* PbSrBiSbO$_{6}$ (No. 216): PBEsol E$_{f}$ -1.6 eV per atom
* Hf$_{6}$RhBi$_{2}$ (No. 189): r2SCAN E$_{f}$ -0.4 eV per atom
* YFe$_{2}$Ga (No. 51): r2SCAN E$_{f}$ -0.3 eV per atom
* Zr$_{4}$GeC$_{2}$As (No. 187): PET-OMAD-S (machine-learned potential) E$_{f}$ -1.0 eV per atom
* PaNpO$_{4}$ (No. 166): r2SCAN E$_{f}$ -3.9 eV per atom
* CaGe$_{2}$As$_{2}$ (No. 166): r2SCAN E$_{f}$ -0.5 eV per atom
* PdIn$_{2}$ (No. 140): HSE06 E$_{f}$ -0.5 eV per atom
* Y$_{8}$GaP$_{3}$Te$_{4}$ (No. 166): r2SCAN+rVV10 E$_{f}$ -1.7 eV per atom